First-principles data

compound	symmetry	functional	result
trigonal MnCd₂Rb₃Cl₉	P-3m1, No. 164	r2SCAN+U+rVV10	largest spin magnetic moment in an atom-centered sphere 4.46 μB
monoclinic Zn₃Pt₄Mn₂	C2/m, No. 12	r2SCAN	largest spin magnetic moment in an atom-centered sphere 3.99 μB
hexagonal Nb₄CoS₈	P6₃/mmc, No. 194	r2SCAN	largest spin magnetic moment in an atom-centered sphere 2.04 μB; mean spin-splitting energy over the uppermost 1 eV of the occupied bands 0.017 eV; average spin splitting in the lowest 1 eV of unoccupied states 0.014 eV; maximum current spin polarization 0.0 %; altermagnetic stabilisation energy, min E_other − min E_AM 15 meV per magnetic atom
monoclinic AgSeS₂O₈	C2/m, No. 12	r2SCAN+rVV10	largest spin magnetic moment in an atom-centered sphere 0.32 μB